| crystal | symmetry | functional | bulk modulus B_0 [GPa] | lab value |
|---|---|---|---|---|
| FeB₃ | P2₁/m | PBEsol | 295 | - |
| Ca4AlSn3 | I4/mcm | PET-OMat-S (machine-learned potential) | 38 | - |
| SnLi₂S₃ | C2/c | r²SCAN+rVV10 | 48 | - |
| HgMg₂Se₃ | Cmc2₁ | r²SCAN+rVV10 | 51 | - |
| K₃Gd(C₂O₄)₃·3H₂O | P1̄ | r²SCAN+rVV10 | 32 | - |
| FeOF | P6₃/mmc | r²SCAN+U | 150 | - |
| PdBaSi₃ | I4mm | r²SCAN | 81 | - |
| PdHf₂H₂ | I4/mmm | r²SCAN | 154 | - |
| Sc₄TlS₃ | P6₃/mmc | r²SCAN | 92 | - |
| SrBi2O6 | P-31m | r²SCAN | 82 | - |
| bcc Mo | - | r²SCAN | 272 | bulk modulus 272.5 GPa (298 K, isothermal) |
| La3Sn7 | Cmmm | r²SCAN | 55 | - |